- Ca₃LaRh₈ [R3m]: r2SCAN meta-GGA energy above hull 4 meV/atom, cohesive energy 4.99 eV/atom, states at Fermi level 0.91 per eV per atom, unenhanced Sommerfeld coefficient 25.8 mJ/(mol K²), density 8.35 g/cm³
- AmMgH4 [Cmc21]: r2SCAN meta-GGA energy above hull 4 meV/atom, cohesive energy 2.65 eV/atom, states at Fermi level 0.07 per eV per atom, unenhanced Sommerfeld coefficient 1.02 mJ/(mol K²), density 6.65 g/cm³, formation energy with spin-orbit coupling -0.417 eV/atom
- NiSi₃ [P2₁/m]: r2SCAN meta-GGA energy above hull 127 meV/atom, cohesive energy 4.80 eV/atom, states at Fermi level 0.28 per eV per atom, unenhanced Sommerfeld coefficient 2.64 mJ/(mol K²), density 4.24 g/cm³
- Sr2Ca3LaTe6 [C2/m]: r2SCAN+rVV10 energy above hull 29 meV/atom, cohesive energy 4.40 eV/atom, states at Fermi level 0.25 per eV per atom, unenhanced Sommerfeld coefficient 7.0 mJ/(mol K²), density 4.93 g/cm³, formation energy with spin-orbit coupling -1.914 eV/atom
- Al₂CoFe [P4/mmm]: r2SCAN meta-GGA energy above hull 44 meV/atom, cohesive energy 4.49 eV/atom, states at Fermi level 0.44 per eV per atom, unenhanced Sommerfeld coefficient 4.12 mJ/(mol K²), density 5.95 g/cm³
- CoMn₃Mo₂ [R3̄m]: r2SCAN meta-GGA energy above hull 218 meV/atom, cohesive energy 4.17 eV/atom, states at Fermi level 0.81 per eV per atom, unenhanced Sommerfeld coefficient 11.40 mJ/(mol K²), density 8.92 g/cm³
- Ag₂Br₂O₄Sr₃ [I4/mmm]: r2SCAN+rVV10 energy above hull 0.0 meV/atom, cohesive energy 4.35 eV/atom, states at Fermi level 0.12 per eV per atom, unenhanced Sommerfeld coefficient 3.2 mJ/(mol K²), density 5.82 g/cm³
- TiVW [P3m1]: r2SCAN meta-GGA energy above hull 39 meV/atom, cohesive energy 5.79 eV/atom, states at Fermi level 0.89 per eV per atom, unenhanced Sommerfeld coefficient 6.33 mJ/(mol K²), density 10.17 g/cm³, formation energy with spin-orbit coupling -0.007 eV/atom
- Ir₃PtSc₄ [R3̄m]: r2SCAN meta-GGA energy above hull 29 meV/atom, cohesive energy 6.54 eV/atom, states at Fermi level 0.53 per eV per atom, unenhanced Sommerfeld coefficient 10.00 mJ/(mol K²), density 11.71 g/cm³, formation energy with spin-orbit coupling -1.121 eV/atom
- Al₄Ca₃Sn₂ [P6̄2m]: r2SCAN meta-GGA energy above hull 17 meV/atom, cohesive energy 3.46 eV/atom, states at Fermi level 0.33 per eV per atom, unenhanced Sommerfeld coefficient 6.93 mJ/(mol K²), density 3.61 g/cm³, formation energy with spin-orbit coupling -0.441 eV/atom
- HfZrTiNi3PdAs4 [Pm]: r2SCAN meta-GGA energy above hull 32 meV/atom, cohesive energy 5.01 eV/atom, states at Fermi level 0.14 per eV per atom, unenhanced Sommerfeld coefficient 3.6 mJ/(mol K²), density 8.50 g/cm³, formation energy with spin-orbit coupling -0.802 eV/atom
- magnesium (Mg) [R3̄m]: r2SCAN meta-GGA energy above hull 6 meV/atom, cohesive energy 1.71 eV/atom, states at Fermi level 0.35 per eV per atom, unenhanced Sommerfeld coefficient 0.83 mJ/(mol K²), density 1.78 g/cm³ [measured: Mg (P63/mmc): cohesive energy = 1.52 eV per atom (sublimation energy), density = 1.74 g/cm³ (cast); Mg (hex, P63/mmc): Sommerfeld coefficient = 1.3 mJ/(mol K²)]